When a neutral Fe vacancy (site 1 of 4) in Fe15Si in Pm-3m (32-atom cell, Fe-rich) is calculated with r²SCAN, the formation energy is 2.09 eV. When a neutral vacant zinc site (Va_Zn) in ZnCdHg2S4 in #121 (zinc-rich environment) is calculated with r²SCAN, the formation energy is 3.82 eV. We ran r²SCAN on a neutral vacant sulfur site (Va_S) in SnZnAg2S4 in #121 (sulfur-rich environment) and found that its formation energy is 1.54 eV. When a neutral hydrogen interstitial defect (H_i) in TiZr3N4 in #65 (relative to the pure elements, supercell of 32 atoms) is calculated with HSE06 (remark: doubtful: it includes the strain energy of another functional's geometry), the formation energy is 1.39 eV. When neutral antisite germanium on the molybdenum sublattice (Ge_Mo) in MoNb4Ge3 in #15 (relative to the pure elements, supercell of 32 atoms) is calculated with HSE06 (remark: doubtful: it includes the strain energy of another functional's geometry), the formation energy is 1.25 eV. We ran r²SCAN on a neutral vacant lanthanum site (Va_La) in Rh3RuLa2Si4 in #115 (lanthanum-rich environment) and found that its formation energy is 4.29 eV. When a neutral vacant gallium site (Va_Ga) (site 3 of 3) in Ga4Au3PdY2 in #115 (relative to the pure elements, supercell of 30 atoms) is calculated with r2SCAN+rVV10, the formation energy is 1.46 eV. When neutral antisite cadmium on the lead sublattice (Cd_Pb) (site 2 of 3) in Cd3Pb3S5Se in #1 (relative to the pure elements, supercell of 24 atoms) is calculated with LDA (remark: doubtful: it includes the strain energy of another functional's geometry), the formation energy is 0.28 eV. When a neutral vacant zinc site (Va_Zn) (site 2 of 2) in Zn2SiGeP4 in #82 (relative to the pure elements, supercell of 40 atoms) is calculated with r²SCAN, the formation energy is 3.55 eV. When a neutral vacant magnesium site (Va_Mg) in Hg2CdMgSe4 in #156 (relative to the pure elements, supercell of 32 atoms) is calculated with HSE06 (remark: doubtful: it includes the strain energy of another functional's geometry), the formation energy is 5.59 eV. When a neutral Zr-on-Co antisite in Zr3Co2Au in P4/mmm (24-atom cell, from the pure elements) is calculated with r²SCAN (remark: doubtful: it includes the strain energy of another functional's geometry), the formation energy is 2.73 eV. When a neutral La vacancy in KLaGeSe4 in P21 (28-atom cell, from the pure elements) is calculated with r2SCAN+SOC (remark: doubtful: it includes the strain energy of another functional's geometry), the formation energy is 8.30 eV. We ran HSE06+D3(BJ) on a neutral lithium interstitial defect (Li_i) in MoW2ZrS8 in #8 (relative to the pure elements, supercell of 24 atoms) (remark: doubtful: it includes the strain energy of another functional's geometry) and found that its formation energy is -2.76 eV. When neutral antisite palladium on the bismuth sublattice (Pd_Bi) in BiPd6Zr in #123 (relative to the pure elements, supercell of 32 atoms) is calculated with HSE06 (remark: doubtful: it includes the strain energy of another functional's geometry), the formation energy is 0.39 eV. We ran r²SCAN on a neutral vacant ruthenium site (Va_Ru) in orthorhombic Ru2Si3 (4c site (0, 0.04, 0.25), under Ru-rich conditions) and found that its formation energy is 3.71 eV. When a neutral Al vacancy (site 5 of 5) in Al5BN3As3 in P3m1 (48-atom cell, from the pure elements) is calculated with AM05 (remark: doubtful: it includes the strain energy of another functional's geometry), the formation energy is -0.37 eV.